[N12] AlPt₂Hf₂Sb (I4̄2d, No. 122): conventional cell volume = 476.8 Å³, number of atoms in the cell = 24
[PET-OMat-S (machine-learned potential)] LiNiMn₂Sb₂ (R3m, No. 160): unit cell volume (hexagonal axes, 18 atoms) = 326.5 Å³
[r²SCAN] MgZn2O3 (P61): conventional cell volume (36 atoms) = 425.5 Å³, volume per atom = 11.82 Å³
[PET-OMat-S (machine-learned potential)] Fe₆ZrSi₆ (Cmmm, No. 65): volume of the conventional unit cell = 320.9 Å³, number of atoms in the cell = 26